First-principles data

Compound & Space group & Case & Method & Result \\
\hline
Mg2ZnS3 & Cc & temperature: 300 K & r²SCAN & phonon frequency below which 50% of the heat is carried for a grain size of 100 nm 74 cm-1; phonon frequency below which 90% of the heat is carried for a grain size of 100 nm 163 cm-1 \\
Fe2Co5Ni & I4/mmm & - & EAM (force field) & C44 100.5 GPa; Poisson's ratio (Voigt–Reuss–Hill average) 0.350; polycrystalline P-wave velocity 5.203 km/s; S-wave velocity of the polycrystalline material 2.500 km/s; elastic Debye temperature θD 373.7 K \\
BaCa4Se5 & C2/m & holes & HSE06+SOC & peak thermoelectric power factor per relaxation time at 300 K 5.9 ×10¹⁰ W/(m K² s); peak thermoelectric power factor per relaxation time at 600 K 15 ×10¹⁰ W/(m K² s); peak thermoelectric power factor per relaxation time at 900 K 25 ×10¹⁰ W/(m K² s) \\
scandium oxyfluoride & P41212 & - & HSE06 & calculated band gap 6.14 eV \\